1. rhombohedral Ta<sub>2</sub>RhC (#166), molybdenum replacing tantalum (MoTa), 1 in 14: mBEEF (remark: doubtful: it includes the strain energy of another functional's geometry) substitution energy 1.0 eV